First-principles data

According to r2SCAN+rVV10 and r2SCAN, AgScTe$_{2}$ (space group No. 160) (remark: signs depend on the cell's orientation) has an e$_{15}$ of 0.13 C m⁻², an e$_{22}$ of -0.21 C m⁻², an e$_{31}$ of 0.17 C m⁻² and an e$_{33}$ of -0.15 C m⁻².

At the r2SCAN+rVV10 and r2SCAN level, C$_{10}$H$_{24}$BrN$_{2}$NaO$_{5}$ (space group No. 5) (remark: signs depend on the cell's orientation) shows an e$_{14}$ of 0.08 C m⁻², an e$_{16}$ of 0.00 C m⁻², an e$_{21}$ of 0.06 C m⁻², an e$_{22}$ of 0.09 C m⁻², an e$_{23}$ of 0.19 C m⁻² and an e$_{25}$ of 0.08 C m⁻².

At the r2SCAN+U and HSE06 level, TiV$_{7}$O$_{12}$ (space group No. 1) (remark: signs depend on the cell's orientation) shows an e$_{11}$ of 0.31 C m⁻², an e$_{12}$ of -0.28 C m⁻², an e$_{13}$ of 0.25 C m⁻², an e$_{14}$ of -0.11 C m⁻², an e$_{15}$ of 0.28 C m⁻² and an e$_{16}$ of -0.57 C m⁻².

At the r2SCAN level, lithium tellurate (space group No. 91) (remark: signs depend on the cell's orientation) shows an e$_{14}$ of 0.09 C m⁻².

According to r2SCAN+rVV10 and r2SCAN, Sn4GeTe4Se (space group R3m) (remark: signs depend on the cell's orientation) has an e$_{15}$ of -10.7 C m⁻², an e$_{22}$ of 2.02 C m⁻², an e$_{31}$ of -0.73 C m⁻² and an e$_{33}$ of -3.73 C m⁻².

According to r2SCAN, Li$_{3}$VO$_{4}$·6H$_{2}$O (space group No. 146) (remark: signs depend on the cell's orientation) has an e$_{11}$ of -0.01 C m⁻², an e$_{14}$ of -0.01 C m⁻², an e$_{15}$ of -0.04 C m⁻², an e$_{22}$ of 0.04 C m⁻², an e$_{31}$ of -0.09 C m⁻² and an e$_{33}$ of 0.03 C m⁻².

According to r2SCAN+rVV10 and r2SCAN, defect chalcopyrite cadmium gallium selenide (remark: signs depend on the cell's orientation) has an e$_{14}$ of -0.17 C m⁻², an e$_{15}$ of -0.03 C m⁻², an e$_{31}$ of -0.01 C m⁻² and an e$_{36}$ of -0.19 C m⁻².

At the r2SCAN+rVV10 and r2SCAN level, CaLaAsS (space group No. 160) (remark: signs depend on the cell's orientation) shows an e$_{15}$ of -0.03 C m⁻², an e$_{22}$ of 0.04 C m⁻², an e$_{31}$ of 0.12 C m⁻² and an e$_{33}$ of -0.06 C m⁻².

At the r2SCAN+rVV10 and r2SCAN level, Ga3AsSe3 (space group Cm) (remark: signs depend on the cell's orientation) shows an e$_{31}$ of 0.07 C m⁻², an e$_{32}$ of 0.13 C m⁻², an e$_{33}$ of 0.04 C m⁻² and an e$_{35}$ of -0.02 C m⁻².

At the r2SCAN+rVV10 and r2SCAN level, Ba$_{2}$ScInS$_{5}$ (space group No. 36) (remark: signs depend on the cell's orientation) shows an e$_{15}$ of 0.02 C m⁻², an e$_{24}$ of 0.11 C m⁻², an e$_{31}$ of -0.04 C m⁻², an e$_{32}$ of 0.25 C m⁻² and an e$_{33}$ of 0.23 C m⁻².

At the r2SCAN level, NbCoSn half-Heusler (remark: signs depend on the cell's orientation) shows an e$_{14}$ of -1.55 C m⁻².

According to r2SCAN, LaZnAl$_{11}$O$_{19}$ (space group No. 186) (remark: signs depend on the cell's orientation) has an e$_{15}$ of 0.05 C m⁻², an e$_{31}$ of 0.02 C m⁻² and an e$_{33}$ of -0.53 C m⁻².

At the r2SCAN level, Cu$_{3}$Ga$_{3}$SiSe$_{8}$ (space group No. 81) (remark: signs depend on the cell's orientation) shows an e$_{14}$ of -0.01 C m⁻², an e$_{15}$ of 0.00 C m⁻², an e$_{31}$ of 0.02 C m⁻² and an e$_{36}$ of -0.04 C m⁻².

According to r2SCAN+rVV10 and r2SCAN, Li$_{2}$SnSe$_{3}$ (space group No. 9) (remark: signs depend on the cell's orientation) has an e$_{11}$ of -0.06 C m⁻², an e$_{12}$ of 0.05 C m⁻², an e$_{13}$ of 0.04 C m⁻², an e$_{15}$ of -0.11 C m⁻², an e$_{24}$ of -0.12 C m⁻² and an e$_{26}$ of 0.00 C m⁻².

According to r2SCAN, Nb$_{12}$MoO$_{33}$ (space group No. 1) (remark: signs depend on the cell's orientation) has an e$_{21}$ of 0.00 C m⁻², an e$_{22}$ of 0.00 C m⁻², an e$_{23}$ of -0.01 C m⁻², an e$_{24}$ of 0.00 C m⁻², an e$_{25}$ of -0.04 C m⁻² and an e$_{26}$ of -0.03 C m⁻².

At the r2SCAN and HSE06 level, Y$_{6}$FeSi$_{2}$S$_{14}$ (space group No. 143) (remark: signs depend on the cell's orientation) shows an e$_{11}$ of -0.02 C m⁻², an e$_{14}$ of 0.02 C m⁻², an e$_{15}$ of 0.23 C m⁻², an e$_{22}$ of -0.01 C m⁻², an e$_{31}$ of 0.53 C m⁻² and an e$_{33}$ of -1.98 C m⁻².

At the r2SCAN+U and HSE06 level, Y$_{3}$FeO$_{6}$ (space group No. 36) (remark: signs depend on the cell's orientation) shows an e$_{15}$ of 0.24 C m⁻², an e$_{24}$ of 0.19 C m⁻², an e$_{31}$ of -0.04 C m⁻², an e$_{32}$ of -0.15 C m⁻² and an e$_{33}$ of 0.23 C m⁻².

According to r2SCAN and HSE06, Li$_{3}$Nb$_{4}$O$_{12}$ (space group No. 1) (remark: signs depend on the cell's orientation) has an e$_{11}$ of -1.10 C m⁻², an e$_{12}$ of 0.50 C m⁻², an e$_{13}$ of -0.28 C m⁻², an e$_{14}$ of -0.86 C m⁻², an e$_{15}$ of -2.57 C m⁻² and an e$_{16}$ of -2.20 C m⁻².

According to r2SCAN, silver metaborate (space group No. 9) (remark: signs depend on the cell's orientation) has an e$_{31}$ of 0.01 C m⁻², an e$_{32}$ of -0.02 C m⁻², an e$_{33}$ of -0.30 C m⁻² and an e$_{35}$ of -0.16 C m⁻².

At the r2SCAN+rVV10 and r2SCAN level, CdGaSbS (space group R3m) (remark: signs depend on the cell's orientation) shows an e$_{15}$ of 0.01 C m⁻², an e$_{22}$ of 0.00 C m⁻², an e$_{31}$ of -0.08 C m⁻² and an e$_{33}$ of -0.23 C m⁻².

At the r2SCAN level, LiAlAs$_{2}$O$_{7}$ (space group No. 5) (remark: signs depend on the cell's orientation) shows an e$_{34}$ of 1.23 C m⁻² and an e$_{36}$ of -0.68 C m⁻².

According to r2SCAN, Ca$_{2}$ScGaS$_{5}$ (space group No. 36) (remark: signs depend on the cell's orientation) has an e$_{15}$ of 0.29 C m⁻², an e$_{24}$ of 0.05 C m⁻², an e$_{31}$ of 0.34 C m⁻², an e$_{32}$ of 0.23 C m⁻² and an e$_{33}$ of 0.51 C m⁻².

According to r2SCAN, AgGaSiS$_{4}$ (space group No. 82) (remark: signs depend on the cell's orientation) has an e$_{14}$ of -0.17 C m⁻², an e$_{15}$ of -0.16 C m⁻², an e$_{31}$ of 0.00 C m⁻² and an e$_{36}$ of -0.20 C m⁻².

At the r2SCAN+rVV10 and r2SCAN level, ordered Mg$_{0.5}$Cd$_{0.5}$Te$_{0.75}$Se$_{0.25}$ (space group No. 5) (remark: signs depend on the cell's orientation) shows an e$_{14}$ of 0.07 C m⁻², an e$_{16}$ of -0.11 C m⁻², an e$_{21}$ of -0.14 C m⁻², an e$_{22}$ of -0.01 C m⁻², an e$_{23}$ of 0.09 C m⁻² and an e$_{25}$ of 0.09 C m⁻².

According to r2SCAN+rVV10 and HSE06, KCeSiS$_{4}$ (space group No. 4) (remark: signs depend on the cell's orientation) has an e$_{34}$ of -0.05 C m⁻² and an e$_{36}$ of 0.05 C m⁻².

At the r2SCAN+rVV10 and r2SCAN level, InSbSe (space group No. 8) (remark: signs depend on the cell's orientation) shows an e$_{31}$ of -0.16 C m⁻², an e$_{32}$ of -0.43 C m⁻², an e$_{33}$ of -0.70 C m⁻² and an e$_{35}$ of -0.21 C m⁻².

At the r2SCAN level, Zr$_{2}$Pt$_{2}$InSb (space group No. 122) (remark: signs depend on the cell's orientation) shows an e$_{14}$ of 0.04 C m⁻² and an e$_{36}$ of 0.04 C m⁻².

According to r2SCAN, SrBiO$_{2}$(NO$_{3}$) (space group No. 8) (remark: signs depend on the cell's orientation) has an e$_{11}$ of -0.10 C m⁻², an e$_{12}$ of 0.03 C m⁻², an e$_{13}$ of 0.13 C m⁻², an e$_{15}$ of -0.05 C m⁻², an e$_{24}$ of 0.03 C m⁻² and an e$_{26}$ of -0.04 C m⁻².

According to r2SCAN, CsCN7 (space group P212121) (remark: signs depend on the cell's orientation) has an e$_{14}$ of 0.07 C m⁻², an e$_{25}$ of 0.00 C m⁻² and an e$_{36}$ of 0.01 C m⁻².

At the r2SCAN+rVV10 and r2SCAN level, BaSrMgP$_{2}$ (space group No. 36) (remark: signs depend on the cell's orientation) shows an e$_{15}$ of 0.05 C m⁻², an e$_{24}$ of 0.30 C m⁻², an e$_{31}$ of -0.05 C m⁻², an e$_{32}$ of 0.44 C m⁻² and an e$_{33}$ of -0.57 C m⁻².

At the r2SCAN+rVV10 and r2SCAN level, zirconium pentatelluride (space group No. 8) (remark: signs depend on the cell's orientation) shows an e$_{11}$ of -0.25 C m⁻², an e$_{12}$ of -0.44 C m⁻², an e$_{13}$ of -0.32 C m⁻², an e$_{15}$ of -0.25 C m⁻², an e$_{24}$ of -0.48 C m⁻² and an e$_{26}$ of -2.82 C m⁻².

At the r2SCAN+rVV10 and r2SCAN level, Al$_{2}$BiAs (space group No. 122) (remark: signs depend on the cell's orientation) shows an e$_{14}$ of 0.14 C m⁻² and an e$_{36}$ of 0.16 C m⁻².